DFT results

formula  symmetry  theory  remark  mixing enthalpy with respect to P-3m1 TaSe₂ and P-3m1 NbSe₂ [meV/atom]
Ta3NbSe8  P-3m1  r²SCAN  doubtful: it includes the strain energy of another functional's geometry  -2.280